SnSbAsO6 (space group P312) by HSE06 → Debye temperature derived from elastic moduli 413.7 K
TaPtNi₂ (space group P4/mmm, no. 123) by r2SCAN → Debye temperature derived from elastic moduli 281.0 K
Fr₂PIBr₄ (space group I4mm, no. 107) by PET-MAD-S 1.6 (machine-learned potential) → Debye temperature derived from elastic moduli 108.1 K
Pt₄S₇Te (space group R3m, no. 160) by HSE06 → Debye temperature derived from elastic moduli 243.3 K
SnSi₅ (space group I4̄m2, no. 119) by WC → Debye temperature derived from elastic moduli 465.2 K
CsRb4I5 (space group Immm) by PBEsol → Debye temperature derived from elastic moduli 105.8 K
MgCdBe₂Se₄ (space group P3m1, no. 156) by r2SCAN → Debye temperature derived from elastic moduli 270.5 K
MgAgHg₂Te₄ (space group Ama2, no. 40) by PBEsol → Debye temperature derived from elastic moduli 125.4 K
SiSn (space group P3m1) by LDA → Debye temperature derived from elastic moduli 337.0 K
Hf₂AgIn (space group P4/mmm, no. 123) by PBEsol → Debye temperature derived from elastic moduli 248.6 K
CsPO₂ (space group P3₁21, no. 152) by r2SCAN → Debye temperature derived from elastic moduli 186.6 K
Sc₂InSb (space group R3̄m, no. 166) by HSE06 → Debye temperature derived from elastic moduli 263.7 K
CaGeAs₂O₈ (space group C2/m, no. 12) by r2SCAN → Debye temperature derived from elastic moduli 502.4 K
La2PtTe (space group R-3m) by rev-vdW-DF2 → Debye temperature derived from elastic moduli 194.4 K
Sc₃AsTe₃ (space group P2₁/m, no. 11) by PBEsol → Debye temperature derived from elastic moduli 263.1 K
Ir2Pb5 (space group C2/c) by PBEsol → Debye temperature derived from elastic moduli 150.8 K
CsRbCd₂Sb₂ (space group P4mm, no. 99) by optB88-vdW → Debye temperature derived from elastic moduli 135.5 K
CsKS (space group P42/mmc) by PBEsol → Debye temperature derived from elastic moduli 135.1 K
SrNiP (space group P-6m2) by PBEsol → Debye temperature derived from elastic moduli 366.5 K
GdLuO₃ (space group P3m1, no. 156), 1/1 SL by MACE-MPA-0 (machine-learned potential) → Debye temperature derived from elastic moduli 280.0 K
ScInSSe (space group R3m) by r2SCAN → Debye temperature derived from elastic moduli 237.7 K
WCo₃AlCu (space group I4/mmm, no. 139) by r2SCAN (remark: doubtful) → Debye temperature derived from elastic moduli 433.3 K
NaLiAl₂Te₄ (space group I4̄, no. 82) by PBEsol → Debye temperature derived from elastic moduli 152.5 K
KRhS₂ (space group P3̄m1, no. 164) by PBEsol → Debye temperature derived from elastic moduli 362.3 K